Computed values

Compound	Space group	System	Theory	Result
MnAl₂SeS₃	P1	temperature: 300 K	DFT-r2SCAN	lattice thermal conductivity along the a axis within a single 100 nm grain 3.8 W/m·K; lattice thermal conductivity along the b axis within a single 100 nm grain 3.9 W/m·K; phonon thermal conductivity in the c direction inside one 100 nm grain 4.7 W/m·K
Cs2V5O13	I4mm	-	r2SCAN+U	hydrostatic pressure coefficient of the energy gap -33.7 meV/GPa; calculated volume deformation potential of the band gap aV 0.54 eV; calculated derivative of the smallest direct gap with respect to ln V 0.46 eV; logarithmic volume derivative of the magnetic moment 0.09; bulk modulus 16.0 GPa
HfZrNi₄Al₂	P6̄m2	-	DFT-HSE06	mean density of states in a window of roughly ±0.2 eV centred on EF 0.508 states/eV per atom
Zr₂InN	R3̄m	-	DFT-r2SCAN	ρ(300 K) 31 μΩ·cm